Simulation summary

Crystal  Symmetry  Case  Functional  Remark  Result
Mg₂Pd₂Al  #71  -  r²SCAN  -  optical absorption per unit volume of a small spherical particle in water between 400 and 700 nm 23 μm²/μm³; optical absorption per unit volume of a small spherical particle in water between 700 and 1350 nm 5.5 μm²/μm³
Ca₂CuAuN  #123  -  GGA-PBEsol  -  lowest optical phonon frequency at Γ (imaginary shown as negative) 45.16 cm^-1; ρph(300 K) in the ab plane 26.80 uOhm cm; e-ph resistivity at room temperature (I ∥ c) 8.421 uOhm cm; e-ph coupling constant 0.275; electronic MFP λe (T = 300 K) 9.954 nm
Ti2Co2Zn  P4/mbm  -  r²SCAN  -  log-log slope of magnetic moment versus volume 5.49; B 142 GPa
pyrochlore Sc₂Si₂O₇  -  mobile holes (h⁺)  HSE06+SOC  -  S (900 K, doping 1e+18 cm⁻³) 848 μV K⁻¹; S (900 K, doping 1e+19 cm⁻³) 649 μV K⁻¹; S (900 K, doping 1e+20 cm⁻³) 451 μV K⁻¹; S (900 K, doping 1e+21 cm⁻³) 251 μV K⁻¹
MgSc2Zr3N6  C2/m  -  r²SCAN  -  bulk modulus B 223 GPa
interfacial germanium impurity on silicon lattice sites, Er₃Si₅(112̄1) on Si(001)  -  at a coverage of 1.69 × 10¹⁴ atoms cm⁻²  r²SCAN  an idealized interface; this method failed its lab check  E_rel (Si site, Er₃Si₅ interior, main interface site = 0) 0.19 eV
MnGa₆  #11  -  r²SCAN  -  V/N 17.5 A^3/atom
Sr₂SiS₄  #11  -  r²SCAN  -  heat of formation -1.82 eV atom⁻¹
Ba₂GaSbO₆  #225  -  r²SCAN  -  average Bader volume per Ba atom 20.4 Å3; average Bader volume per Ga atom 7.2 Å3; average Bader volume per Sb atom 8.8 Å3; average Bader volume per O atom 12.3 Å3
Ca₂YIr₄Ge₄  #121  -  r²SCAN  -  calculated density 9.39 g cm⁻³; energy above the lowest-energy combination of other phases 51 meV/atom; E_coh 5.52 eV atom⁻¹; DOS(EF) 0.28 per eV per atom
Ba3HfS5  I4/mcm  -  HSE06  -  clamped-ion dielectric permittivity ε(∞) 4.93; optical index n 2.22; double refraction 0.033; normal-incidence reflectance below the band gap 0.144; electronic dipole polarizability 34.6 Å³ per formula unit
InGa₂Al₂As₅  #119  -  HSE12s  -  theoretical direct band gap 1.571 eV